First-principles data

| Compound | Symmetry | System | Theory | Remark | Result |
|---|---|---|---|---|---|
| K3PtHS2O6Cl2 | Cmc21 | - | r2SCAN + SOC | - | r²SCAN bandgap including SOC 3.42 eV |
| alpha-magnesium orthogermanate | - | vacancy on the germanium sublattice | r2SCAN with HSE06 band edges | further charges may be stable | (2-/3-) charge transition level above the VBM 3.62 eV; (2-/3-) charge transition level below the CBM 1.86 eV; (3-/4-) charge transition level above the VBM 4.40 eV; (3-/4-) charge transition level below the CBM 1.07 eV |
| N2 O5 Zr4 | I4cm | - | DFT-r2SCAN | - | single-crystal elastic constant C11 439 GPa; single-crystal elastic constant C12 130 GPa; single-crystal elastic constant C13 123 GPa; single-crystal elastic constant C33 427 GPa; single-crystal elastic constant C44 92.7 GPa; single-crystal elastic constant C66 98.6 GPa |
| B4 Ca2 Ir5 | Fmmm | - | DFT-r2SCAN | - | single-crystal elastic constant C44 100 GPa; single-crystal elastic constant C55 100 GPa; single-crystal elastic constant C66 91.9 GPa |
| Ge1 Mg1 O8 Sb2 | C2/m | - | WC | doubtful: it includes the strain energy of another functional's geometry | formation energy from the elements -1.36 eV per atom |
| Al1 Ga1 Se5 Sr2 | Cmc2₁ | strontium-site lanthanum, on the 4a site, fractional coordinates 0, 0.12, 0.38 | r2SCAN+rVV10 with HSE06 band edges | - | (+/0) charge transition level above the VBM 2.24 eV; donor ionization energy (+/0) 0.03 eV |
| serrabrancaite (MnPO₄·H₂O) | - | - | r2SCAN+U | - | largest phonon frequency in the Brillouin zone 3389 cm⁻¹; highest zone-center longitudinal optical phonon frequency 3387 cm⁻¹; DOS-weighted average phonon frequency ω_av 753 cm⁻¹; Debye temperature from the mean phonon frequency 1445 K; largest gap in the phonon spectrum 1707 cm⁻¹; zero-point energy 140.1 meV per atom |
| Al1 Ba1 H1 Si1 | P3m1 | - | HSE06 + SOC | - | undoped electrical conductivity over relaxation time at 600 K 0.00013 ×10¹⁸ per Ω m s; undoped electrical conductivity over relaxation time at 900 K 0.011 ×10¹⁸ per Ω m s |
| Pt1 S6 Sn2 | P3̄m1 | - | r2SCAN+rVV10 | doubtful: it includes the strain energy of another functional's geometry | formation energy from the elements -0.56 eV per atom |
| I1 Se1 Y1 | Pmmn | - | r2SCAN+rVV10 | - | magnitude of e²qQ/h at the I site 223 MHz; max. NQR freq. (I) 66.6 MHz |
| HfBi | Pmmn | - | r2SCAN+rVV10 | - | plasma frequency 4.70 eV; root-mean-square Fermi velocity 7.77 ×10⁵ m/s; ρ_0λ product 17.7 ×10⁻¹⁶ Ω m²; smallest principal plasma frequency 2.17 eV; largest principal plasma frequency 6.94 eV; product of resistivity and electron mean free path along the most favourable axis 8.55 ×10⁻¹⁶ Ω m² |
| C₂₀H₂₂CuN₄O₈ | P1̄ | - | r2SCAN+rVV10 | - | asymptotic Curie temperature 0.005 K |
| ordered Si₀.₅Ge₀.₂₅Sn₀.₂₅ | R3m | under 4 GPa | OFR2 | - | cell volume per atom 22.6 Å3/atom |
| Ga2 Ni1 Pt1 Sr1 | Cmme | nickel-site gold, substitution level 1/6 | DFT-r2SCAN | - | cell length a 6.168 angstrom; lattice parameter b 6.191 angstrom; lattice parameter c 9.987 angstrom; doped-site bond distance d_avg, averaged over the 4 nearest neighbours 2.577 angstrom; relative change in volume per atom 1.669 % |
| Au1 Cu1 Se4 | P2₁/m | - | HSE06 + SOC | - | σ/τ (undoped, best-conducting axis, 600 K) 0.049 ×10¹⁸ per Ω m s; σ/τ (undoped, best-conducting axis, 900 K) 0.47 ×10¹⁸ per Ω m s; electrical conductivity divided by relaxation time (undoped, second-best conducting axis, 300 K) 6.1e-05 ×10¹⁸ per Ω m s; electrical conductivity divided by relaxation time (undoped, second-best conducting axis, 600 K) 0.023 ×10¹⁸ per Ω m s; electrical conductivity divided by relaxation time (undoped, second-best conducting axis, 900 K) 0.21 ×10¹⁸ per Ω m s |
| Ge1 Pt5 | C2/m | - | DFT-r2SCAN | - | D(E) averaged from about 0.4 eV below to about 0.4 eV above E_F 0.740 states/eV per atom |